First-principles data

formula; symmetry; system; functional; result
UPdRbS3; No. 63; -; r2SCAN+rVV10; sizes of spin moments (with spin-orbit coupling, U) 1.26 μB
InYGe2O7; No. 5; +2% biaxial (001) strain at constant perpendicular cell length; PBEsol; static dielectric constant 11
FeSrOSe; No. 62; -; r²SCAN; "energy above hull 77 meV/atom; cohesive energy 4.79 eV/atom; density 4.75 g/cm³"
Mg3ZrRh4; P4/mmm; -; HSE06; calculated band gap 0.0 eV